Computed values

crystal  symmetry  case  functional  remark  surface energy [J/m2]
FeIn(BO3)2  R-3  (10-14) surface, ending in O over O and FeInB2O2  r2SCAN+U  -  0.88
La2O6SnZn(010) surface  P2_1/c  -  r2SCAN meta-GGA  -  1.20
MnIn  P4/mmm  (100) surface  r2SCAN meta-GGA  -  0.98
Ru5Sc4Ta(215) surface  P4/mmm  -  r2SCAN meta-GGA  -  2.40
Au2MnZn(110) surface  Fm-3m  8.9 Å thick  MACE-MPA-0 (machine-learned potential)  -  0.79
CdCu2In2Se5(510) surface  C222_1  -  r2SCAN meta-GGA  -  0.46
Ir2O6Ru(103) surface  P4_2/mnm  -  r2SCAN meta-GGA  -  1.86
C18La11Mn3(01-12) surface  R-3  terminated by LaC (out of La2C3) over LaC, C, LaC2 (out of La2C3) and C  r2SCAN meta-GGA  -  1.43
Nb3HC2O  P-3m1  (0001) surface  r2SCAN meta-GGA  -  0.04
AsKO5Tc(011) surface  Pna2_1  -  r2SCAN meta-GGA  may be polar  0.75
AlBiS5Sr2(011) surface  Pnma  -  r2SCAN+rVV10  -  0.42
Hf3NZn(011) surface  Cmcm  -  r2SCAN meta-GGA  -  2.11
Ni2Pd13(010) surface  P-1  12.6 Å thick  r2SCAN meta-GGA  -  1.76
Ba2AlNbO6  Fm-3m  (211) surface  r2SCAN meta-GGA  -  1.19
Ga2SrTe4(023) surface  Cccm  -  r2SCAN+rVV10  may be polar  0.45
MgRu2Sc3(100) surface  P4/mmm  terminated by a half-occupied layer of MgRu2 over 3 Sc  r2SCAN meta-GGA  -  1.84
Rh2Sb2Sr(201) surface  P4/nmm  -  r2SCAN meta-GGA  -  0.83
KIrF6  R-3m  (11-20) surface, 7.6 Å film  HISS  doubtful: it includes the strain energy of another functional's geometry  0.06
Ge2Rh2Tb(100) surface  I4/mmm  6.1 Å thick  DFT (PBEsol)  -  1.80
AsAuTe(100) surface  P-1  11.8 Å thick  rev-vdW-DF2  doubtful: it includes the strain energy of another functional's geometry  0.52
titanium(III) borate(10-1) surface  C2/c  terminated by O over TiBO  r2SCAN+U  -  0.96
CsFeMn2O6(001) surface  C2/m  -  r2SCAN+U  -  0.32
hexagonal lanthanum tribromide(23-50) surface  -  -  r2SCAN+rVV10  -  0.25
Al4Co2O9(0001) surface  P-3c1  nonmagnetic calculation  r2SCAN meta-GGA  -  1.80